Calculated properties

LiMgP in Pnma by r2SCANh -> conventional cell volume 216.0 Å³, number of atoms in the cell 12
B1 Co2 Fe2 in Pmmn, orthorhombic by r2SCAN -> conventional cell volume (80 atoms) 801.6 Å³
AgHSe in Aem2 by PET-OMat-S+D3(BJ) (machine-learned potential) -> unit cell volume 235.1 Å³, number of atoms in the cell 12
IrCo3Si4 in R3 by PBE -> unit cell volume (hexagonal axes) 279.1 Å³, number of formula units Z 3, volume per atom 11.63 Å³
Al5 N1 P3 Sb1 in R3m, rhombohedral by BLYP -> unit cell volume (hexagonal axes) 632.1 Å³, number of atoms in the cell 30, volume per atom 21.07 Å³
Cl6 In1 Li1 Tl2 in P-3m1, trigonal by PBE -> unit-cell volume (10 atoms) 288.2 Å³
ordered Ta0.75Nb0.25C in P4/mmm, tetragonal by PET-OMAD-S (machine-learned potential) -> volume of the unit cell (8 atoms) 87.70 Å³
Cs1 Fe1 Mo1 P2 in I-4m2, tetragonal by PBE -> unit-cell volume 231.8 Å³, number of atoms in the cell 10